When Ir5Zn2GeB2 (P4/mbm) is calculated with DFT (r2SCAN), the reflectance (450 nm) is 46 %, the reflectance (550 nm) is 48 %, the reflectance (633 nm) is 48 % and the reflectance (650 nm) is 48 %.

When antifluorite Ir2P(100)/monoclinic Gd3BiO3(100) is calculated with r2SCAN+rVV10 (remark: this method failed a lab check: work of separation), the work of separation is 2.86 J/m².